DFT results

crystal; space group; method; calculated lowest direct bandgap [eV]
SrH2 (strontium dihydride); Fm-3m; DFT-HSE06; 4.03